Computed values

With LDA, we obtain for CsRbMg2I6 (P-6m2) a unit cell volume of 377.7 Å³ and a number of formula units Z of 1.